Calculated properties

(111)-oriented Nb3 P1 surface [Pm-3n]; r2SCAN; surface energy per unit area: 2.05 J/m^2
(021)-oriented Ru1 Te2 Th3 surface [C2/m]; r2SCAN+rVV10; surface energy per unit area: 1.09 J/m^2
CdInPS [R3m], (11-20) surface, ending in CdInPS over CdInPS; r2SCAN+rVV10; surface energy per unit area: 0.70 J/m^2
In2AsP [P-4m2], (001) surface; r2SCAN+rVV10; surface energy per unit area: 0.97 J/m^2
(210)-oriented Mn1 Te2 surface [Pnnm]; r2SCAN (remark: perhaps lowered by a distortion); surface energy per unit area: 0.41 J/m^2
(011)-oriented Ir1 O6 Y2 surface [P21/c], outermost layer O, subsurface Y, O and O; r2SCAN; surface energy per unit area: 0.83 J/m^2
V4Co5Sb5 [I-4], (120) surface, ending in V4Co5Sb5 over V4Co5Sb5; r2SCAN; surface energy per unit area: 1.82 J/m^2
(21-30)-oriented Al1 N1 surface; r2SCAN+rVV10; surface energy per unit area: 2.74 J/m^2